At the r²SCAN+rVV10 level, the (001) facet of SOF₂ (space group P2₁/c) shows an E_surf of 0.10 J/m². According to r²SCAN+SOC, conduction electrons in BaSrMgTeO₆ (space group F4̄3m) has a thermopower S with 1e+18 carriers/cm³ at 600 K of -462 μV/K, a thermopower S with 1e+19 carriers/cm³ at 600 K of -267 μV/K and a thermopower S with 1e+20 carriers/cm³ at 600 K of -103 μV/K. According to r²SCAN, VGeSb (space group I4mm) has a softest optical mode frequency at q = 0 (negative if unstable) of 141.5 cm-1. According to HSE, neutral Bi on the Au site in Cs₂AuBi (space group Cmcm) (32-atom host supercell) has a calculated maximum bandgap in the neighbourhood of the Fermi energy of 0.884 eV and a calculated ε(lowest unoccupied) − ε(highest occupied) of 0.884 eV. According to HSE12, Hf₄C₃N (space group P4/mmm) has a density of electronic states g(E) within roughly 0.2 eV on either side of the Fermi level of 0.131 states/eV per atom. According to HSE06+SOC, conduction electrons in Ba₅Bi₂OSe (space group P4/mmm) has a thermopower S with 1e+18 carriers/cm³ at 600 K of -383 μV/K, a thermopower S with 1e+19 carriers/cm³ at 600 K of -236 μV/K, a thermopower S with 1e+20 carriers/cm³ at 600 K of -99 μV/K and a thermopower S with 1e+21 carriers/cm³ at 600 K of -79 μV/K. According to r²SCAN with HSE06 band edges, Mg vacancy in Cu2MgSiS4 (space group Pmn21) (in the growth that favours it most) (remark: further charges may be stable) has a formation energy (E_F = E_g/2) of 0.34 eV. At the r²SCAN level, CaNiIn₂ (space group Cmcm) shows a bulk modulus of 64 GPa. At the r²SCAN+U+rVV10 level, HgMnBr₄ (space group R3̄m) shows a magnetic transition temperature from mean-field theory (MFT) of 17 K, a Weiss temperature θ_W of 17 K and a magnon energy bandwidth of 3.0 meV. At the r²SCAN level, KYNb₆F₁₈ (space group R3) shows an energy above hull (E_hull) of 1 meV/atom, a crystal binding energy relative to isolated atoms of 5.50 eV per atom and a density ρ of 4.22 g/cm^3. At the GGA-PBEsol level, TiVGe (space group I4/mmm) shows a mean atomic volume of 14.6 A^3/atom. According to rVV10, CClN (space group R3m) has a formation energy of 0.22 eV per atom. At the r²SCAN+rVV10 level, K₂SnCl₄F₂ (space group C2/m) shows a ⟨q_Bader⟩(K) of 0.89 e, a ⟨q_Bader⟩(Sn) of 2.38 e, a ⟨q_Bader⟩(Cl) of -0.65 e and a ⟨q_Bader⟩(F) of -0.77 e. According to r²SCAN+rVV10, Y₂MnBBi (space group Cm) (remark: the magnetic order is undecided) has a net magnetization of 0.22 μB/atom. At the r²SCAN+rVV10 level, MgF₂(110) on top of Bi₂O₂Se(101) shows a work per unit area to separate the interface into two free surfaces of 0.420 J/m², a shortest interatomic distance across the interface of 1.99 Å and an interfacial dipole of 1.08 eV. According to r²SCAN+SOC, conduction electrons in Li₂CdSiO₄ (space group Pmn2₁) has a max. power factor/τ (T = 300 K) of 2.7 ×10¹⁰ W/(m K² s), a max. power factor/τ (T = 600 K) of 7.6 ×10¹⁰ W/(m K² s) and a max. power factor/τ (T = 900 K) of 14 ×10¹⁰ W/(m K² s). According to N12, La2PtAs2 (space group P63/mmc) (+3% biaxial strain in the (0001) plane) has a mean atomic volume of 25.1 A^3/atom. According to r²SCAN, Ti₈Sn (space group I4/mmm) has a formation energy of -0.11 eV per atom. According to r²SCAN+rVV10, Ag₃ReCl₇ (space group Cm) has an effective electron mass at 20° to the ab-plane normal of 1.3 m_0, an electron effective mass along the b axis of 4.1 m_0 and an effective electron mass at 20° to the a direction of 6.0 m_0. According to r²SCAN+rVV10, Cu₂HgSiTe₄ (space group Pmn2₁) has a net magnetization of 0.00 μB/atom. According to HISS, IrAl5 (space group Pmmm) (+2.4% biaxial strain in the (010) plane) has a softest optical mode frequency at q = 0 (negative if unstable) of 110.9 cm-1. According to r²SCAN+rVV10, the (201) facet of Sc₃ZrSb₄ (space group Cmmm) (outermost layer Sc₃ZrSb₄, subsurface Sc₃ZrSb₄) has an E_surf of 0.72 J/m². According to r²SCAN with HSE06 band edges, crystalline Rh on amorphous Al2O3 with 7 O/nm² between them (remark: a learned potential made the glass; doubtful) has a p-SBH of 2.134 eV. At the r²SCAN+SOC level, electrons in Sn2Sb2Te5 (space group P-3m1) (remark: The undoped crystal's own electrons and holes change the coefficient by 10 μV/K or more up to 10¹⁸ per cm³ at 300 K, up to 10¹⁹ at 600 K and up to 10²⁰ at 900 K, and the second set's often at heavier doping and lower temperature too. Those values, of which some even have their sign reversed, hang on the gap, and on giving electrons and holes the same relaxation time. r2SCAN usually makes a gap too narrow. HSE06 gives these bands a gap of 0.15 eV) shows a thermopower S with 1e+18 carriers/cm³ at 300 K of -90 μV/K, a thermopower S with 1e+19 carriers/cm³ at 300 K of -159 μV/K, a thermopower S with 1e+20 carriers/cm³ at 300 K of -60 μV/K and a thermopower S with 1e+21 carriers/cm³ at 300 K of -50 μV/K.